Simulation summary

Within r2SCAN+rVV10 shifted to the HSE06 gap, C14H10MnN6O4 [Cc] is found to have a 589 nm refractive index along an indicatrix axis inclined at 20° to a of 1.65, a refractive index n$_{b}$ at 589 nm of 1.67 and a n (λ = 589 nm, E at 39° to c) of 1.79.
Within r2SCAN shifted to the HSE06 gap, ErHo$_{2}$Na$_{3}$S$_{6}$ [C2/m, No. 12] is found to have a refractive index at 589 nm normal to the ab plane of 2.22, a n$_{a}$(589 nm) of 2.36 and a refractive index n$_{b}$ at 589 nm of 2.36.
DMACuCl3 [P$\bar{1}$, No. 2] was studied in r2SCAN+rVV10 shifted to the HSE06 gap, where its n (λ = 589 nm, E at 31° to c) equals 1.64, its 589 nm refractive index along an indicatrix axis inclined at 5° to a equals 1.80 and its real part of the refractive index at 589 nm with the electric field 34° off the b axis equals 1.84.
Bi$_{2}$Ag$_{3}$RbCs$_{2}$ [R$\bar{3}$m, No. 166] was studied in r2SCAN+rVV10 shifted to the HSE06 gap, where its refractive index perpendicular to the c axis at 589 nm equals 4.07 and its n (E ∥ c, λ = 589 nm) equals 4.95.
GaYI$_{4}$ [C2/m, No. 12] was studied in r2SCAN+rVV10 shifted to the HSE06 gap, where its index of refraction for 589 nm light polarized perpendicular to the bc-plane equals 2.29, its refractive index n$_{b}$ at 589 nm equals 2.41 and its n (E ∥ c, λ = 589 nm) equals 2.58.
FeS2O6 [P-1] was studied in r2SCAN+U shifted to the HSE06 gap, where its 589 nm refractive index along an indicatrix axis inclined at 24° to a equals 1.62, its real part of the refractive index at 589 nm with the electric field 35° off the b axis equals 1.73 and its n (λ = 589 nm, E at 49° to c) equals 1.76.
Within r2SCAN+rVV10 shifted to the HSE06 gap, LiI·2H$_{2}$O [P$\bar{1}$, No. 2] is found to have a real part of the refractive index at 589 nm with the electric field 39° off the b axis of 1.74, a 589 nm refractive index along an indicatrix axis inclined at 22° to a of 1.77 and a n (λ = 589 nm, E at 37° to c) of 1.79.
Within r2SCAN shifted to the HSE06 gap, CsC$_{4}$O$_{3}$N$_{2}$H$_{4}$I [P$\bar{1}$, No. 2] is found to have a 589 nm refractive index along an indicatrix axis inclined at 18° to a of 1.58, a real part of the refractive index at 589 nm with the electric field 54° off the b axis of 1.74 and a n (λ = 589 nm, E at 26° to c) of 1.80.